{"formula": "nickelphosphide (trinickel phosphide)", "xc": "revPBE", "single-crystal elastic constant C33 [GPa]": 258, "single-crystal elastic constant C44 [GPa]": 58.8, "single-crystal elastic constant C66 [GPa]": 70.5}
{"formula": "cubic scandium oxide", "sg": "No. 206", "case": "substitutional Al on the Sc site", "xc": "HSE06", "total spin moment for q = +1 [μ_B]": 1, "total spin moment for q = 0 [μ_B]": 0, "total spin moment for q = -1 [μ_B]": 1}
{"formula": "Ca6 Mn1 O8", "sg": "No. 225", "case": "300 K", "xc": "r2SCAN+U", "frequency ω at which the normalized cumulative κ_L reaches 50% [cm⁻¹]": 86, "frequency ω at which the normalized cumulative κ_L reaches 90% [cm⁻¹]": 240}
{"formula": "FeAsS (iron arsenic sulfide)", "sg": "No. 14", "case": "substitutional Br on the S site", "xc": "r2SCAN with HSE06 band edges", "zero-phonon line (ZPL) for hole capture at q = 0 [eV]": 0.72, "d_FC (hole capture, initial charge state 0) [eV]": 0.15, "average vibrational quantum for hole capture by a center of charge 0 [meV]": 37, "lower bound on the HR factor for hole capture at charge 0": 4.1, "classical barrier height E_b for nonradiative h⁺ capture at q = 0 [eV]": 0.52, "luminescence band maximum for radiative capture of a hole by the defect with charge 0 [eV]": 0.56}
{"formula": "Imma zinc orthostannate (101) [spinel (111)] on top of P63/mmc potassium bismuthide (0001)", "xc": "r2SCAN+rVV10", "work of separation per unit area [J/m2]": 1.39, "smallest cross-interface atomic separation [Å]": 2.49, "interfacial dipole shift [eV]": 2.17}
{"formula": "B19 TiAu martensite", "case": "-3% (100) biaxial strain", "xc": "r2SCAN", "lowest q = 0 optical phonon frequency ν_opt (minus sign if imaginary) [cm⁻¹]": 61.64}
{"formula": "Mg1 O6 Sn1 Te1", "sg": "No. 163", "xc": "r2SCAN", "energy above hull (E_hull) [meV atom⁻¹]": 67, "E_coh [eV atom⁻¹]": 4.46, "ρ_calc [g/cm^3]": 5.77, "formation energy per atom including spin-orbit coupling [eV atom⁻¹]": -1.750}
{"formula": "quadruple perovskite PrMn7O12", "sg": "No. 12", "xc": "r2SCAN+U", "volume [A^3/atom]": 10.4}
{"formula": "ZrCu3", "sg": "P63/mmc", "case": "(0001) surface, 4.2 Å film", "xc": "PBEsol", "surface energy [J/m2]": 1.86}
{"formula": "Cu1 F6 Pb1 Tl2", "sg": "No. 2", "xc": "r2SCAN+U", "principal EFG component V_zz at the Tl site [×10²¹ V/m²]": -5.06, "Tl quadrupolar asymmetry parameter η_Q": 0.51, "principal EFG component V_zz at the Pb site [×10²¹ V/m²]": -12.1, "Pb quadrupolar asymmetry parameter η_Q": 0.41, "principal EFG component V_zz at the Cu site [×10²¹ V/m²]": -23.6, "Cu quadrupolar asymmetry parameter η_Q": 0.04}
{"formula": "Li1 Ni2 O4", "sg": "No. 74", "xc": "r2SCAN+U", "effective valence band density of states (300 K) [cm⁻³]": 4.9e+19, "VB1–VB2 splitting in the spin channel of the VBM [eV]": 0.04, "energy separation between the spin-up and spin-down valence-band maxima [eV]": 1.21}
{"formula": "Bi2 Fe1 O6 Zn1", "sg": "No. 146", "xc": "r2SCAN+U", "elastic shear modulus [GPa]": 46.8, "Young's modulus of elasticity [GPa]": 124, "Poisson's ratio ν": 0.32, "ρ_calc [g/cm^3]": 8.31, "bulk modulus [GPa]": 112, "universal anisotropy index A^U": 0.64}
{"formula": "Mo2 O11 P3", "sg": "No. 5", "xc": "r2SCAN+U", "volume [A^3/atom]": 13.5}
{"formula": "Ag1 Cs3 F7", "sg": "No. 127", "xc": "r2SCAN", "Fermi-level DOS projected onto Ag 4d orbitals (per eV per Ag atom)": 1.07, "Fermi-level DOS projected onto F 2p orbitals (per eV per F atom)": 0.59}
{"formula": "Al1 Mo1 Ti6", "sg": "No. 166", "xc": "r2SCAN", "Fermi-level density of states [per eV per atom]": 0.92}
{"formula": "Rb3La2CeO6", "sg": "C2/m", "xc": "r2SCAN+U", "energy above hull (E_hull) [meV atom⁻¹]": 0.0, "ρ_calc [g/cm^3]": 5.45}